Calculated properties

We ran r2SCAN+rVV10 on ZrTa2Pd3Zn6 [Imm2] and found that its unit cell volume (Z = 2) is 364.4 Å³.
We ran r2SCAN on Co₄Fe₄Li₇As₈ [Pmm2, #25] and found that its unit cell volume (23 atoms) is 358.8 Å³ and its volume per atom is 15.60 Å³.
When Li₂O [Fm-3m, #225] is calculated with LDA, the unit cell volume is 93.93 Å³ and the number of atoms in the cell is 12.
We ran r2SCAN+rVV10 on NiZr₄Si [I422, #97] and found that its unit cell volume (12 atoms) is 224.8 Å³.
When Au2S [Pn-3m] is calculated with r2SCAN, the unit cell volume is 147.1 Å³ and the number of formula units Z is 2.
When CaSiB2O6 [P1] is calculated with PBE, the unit cell volume is 102.9 Å³ and the number of formula units Z is 1.
When BaSrRhSi [R3m] is calculated with r2SCAN, the unit cell volume (hexagonal axes) is 404.1 Å³ and the number of formula units Z is 3.
We ran PBEsol on Ga7P2N3Sb2 [R3m] and found that its unit cell volume (hexagonal axes) is 755.1 Å³ and its number of atoms in the cell is 42.
We ran PET-MAD-S 1.6 (machine-learned potential) on Ca₄SeTe₃ [Cmmm, #65] and found that its unit cell volume is 494.8 Å³, its number of atoms in the cell is 16 and its volume per atom is 30.92 Å³.
When Co₃LuB₂ [P6/mmm, #191] is calculated with revTPSS, the unit cell volume (Z = 1) is 60.02 Å³.
We ran r2SCAN on Mg₂Pb₂SSe₃ [P3m1, #156] and found that its unit cell volume (8 atoms) is 246.9 Å³.
When HfSiO₄ [I-4m2, #119] is calculated with LDA, the unit cell volume is 132.7 Å³ and the number of formula units Z is 2.
When Na2SeI4 [I4/mmm] is calculated with LAK, the unit cell volume is 539.2 Å³, the number of atoms in the cell is 14 and the volume per atom is 38.52 Å³.
We ran PBEsol on LuYBi₂O₆ [P3m1, #156] and found that its unit cell volume is 140.0 Å³, its number of formula units Z is 1 and its volume per atom is 14.00 Å³.
We ran PBEsol on Pd7PbP2 [I4/mmm] and found that its unit cell volume (20 atoms) is 310.6 Å³.
We ran PBEsol on PbIn₃ [Pm-3m, #221] and found that its unit cell volume (Z = 1) is 108.1 Å³.
When AlGaSc₂O₆ [P-6m2, #187] is calculated with r2SCAN, the unit cell volume (10 atoms) is 106.7 Å³.
We ran PBEsol+D3(BJ) on PbSnCl6 [R3] and found that its unit cell volume (hexagonal axes) is 648.4 Å³ and its number of atoms in the cell is 24.
When Zn₅Cd₂S₇ [R3m, #160] is calculated with r2SCAN, the unit cell volume (hexagonal axes) is 887.3 Å³ and the number of atoms in the cell is 42.
When PbSi₃Ge₄ [R3m, #160] is calculated with rev-vdW-DF2, the unit cell volume (hexagonal axes) is 591.7 Å³ and the number of atoms in the cell is 24.
We ran HSE06 on Au₂Ca [Imma, #74] and found that its unit cell volume (12 atoms) is 273.7 Å³ and its volume per atom is 22.81 Å³.
When NpMnBr₅ [C2/c, #15] is calculated with r2SCAN+U, the unit cell volume (28 atoms) is 1087 Å³ and the volume per atom is 38.81 Å³.
We ran vdW-DF-cx on PbBa₂I₆ [P-3, #147] and found that its unit cell volume is 358.4 Å³ and its number of atoms in the cell is 9.
We ran r2SCAN on Au₃Hf [Pmmn, #59] and found that its unit cell volume (8 atoms) is 143.2 Å³.